First-principles data

| Formula | Space group | Theory | Cell volume V [Å³] | Number of atoms in the cell |
|---|---|---|---|---|
| hexagonal Fr2NaSbCl6 | #186 | HSEsol | 639.0 | 20 |